orthorhombic K2AsP2 in Fmmm; HSE06; calculated band gap 1.1 eV
monoclinic SrAl2Ge2O8 in C2/c; HSE06; calculated band gap 5.8 eV
LaMnIn4 in Pmma; r2SCAN; states at the Fermi level per eV per atom of its element (La 5d) 0.47; states at the Fermi level per eV per atom of its element (La 4f) 0.078; states at the Fermi level per eV per atom of its element (Mn 3d) 0.44; states at the Fermi level per eV per atom of its element (In 5s) 0.048; states at the Fermi level per eV per atom of its element (In 5p) 0.17
α-quartz SiO2, magnesium–hydrogen defect pair (Mg_Si–H_i); r2SCAN (remark: Mg_Si–H_i(-3) is lower with its parts further apart; the host may rearrange around Mg_Si–H_i(-3); Mg_Si–H_i(-3) may not be converged); metastable transition level above valence band (-2/-3) 5.43 eV
Tl-2234 (Tl2Ba2Ca3Cu4O12); r2SCAN; bulk modulus 107 GPa
tetragonal Ca2Au3Zn4Al in P-4m2; r2SCAN; electrons per atom (filled shells, Au 5d) 9.8; band centre from the Fermi level (filled shells, Au 5d) -5.06 eV; electrons per atom (filled shells, Zn 3d) 10; band centre from the Fermi level (filled shells, Zn 3d) -7.60 eV; electrons per atom (filled shells, Al 3p) 3.1; band centre from the Fermi level (filled shells, Al 3p) -2.95 eV
trigonal Ca2Au6Ge in P-3m1; r2SCAN; reflectance (450 nm) 62 %; reflectance (550 nm) 70 %; reflectance (633 nm) 69 %; reflectance (650 nm) 69 %
AgGa2AsSe2 in I-4m2, C on As's site; HSE06; transition level above valence band (0/-1) 0.06 eV; transition level below conduction band (0/-1) 0.86 eV